Crystal	Symmetry	Theory	Result
bismuth monotelluride	Fm3̄m, cubic	AM05	unit cell volume 262.7 Å³; number of atoms in the cell 8
MoI2F6	Fmm2	optB86b-vdW	unit cell volume (36 atoms) 751.3 Å³